Computed values

Formula, Symmetry, Functional, Remark, Total magnetic moment [μB per formula unit]
MoAgRbCl6, No. 149, r2SCAN+U+rVV10, -, 2.00
Ga8PdBe15Cu8Te32, No. 81, HSEsol, -, 0.00
Mo2ScBa3O9, No. 8, r2SCAN+U, -, 0.00
Cr2Co2MnO8, No. 12, PBE+U, another spin order may be lower, 1.00
AlCuNi5Mn, No. 71, r2SCAN, -, 5.26
Ti2VS3Se3, Cm, rev-vdW-DF2, another spin order may be lower, 1.24
Cu2MgGe, No. 62, r2SCAN, -, 0.00
RuNiSrB2, No. 129, r2SCAN, the magnetic order is undecided, 0.24
LaMnNi4, P-6m2, r2SCAN, -, 4.98
tin(II) sulfide, No. 40, HSE06+D3, -, 0.00
ZrBr2Cl, No. 63, r2SCAN+rVV10, -, 0.00
Nb5CrMn4, P4/mmm, AM05, -, 0.52